Simulation summary

Ti3MoN4 (Pm-3m) by r2SCAN meta-GGA => plasma frequency 7.48 eV, rms Fermi velocity 6.18 ×10⁵ m/s, resistivity times mean free path 5.59 ×10⁻¹⁶ Ω m²
Ca3Zn2In3 (Cmcm) by r2SCAN meta-GGA => nearest neighbours (Zn–In) 2.70 Å, nearest neighbours (Ca–In) 3.27 Å, nearest neighbours (Ca–Zn) 3.27 Å
cobalt zinc germanide (CoZnGe) (P42/mmc) by r2SCAN meta-GGA => unscreened plasma energy of free electrons 5.68 eV, least unscreened plasma energy over polarisations 4.34 eV, lowest plasmon 16.54 eV, sunlight absorbed by an opaque piece 47 %, daylight through a 10 nm film 46 %, width of hyperbolic range 0.00 eV
sodium chromium titanium oxide (Na3Cr3TiO8) (R-3m) by r2SCAN+U => calculated least direct gap 2.77 eV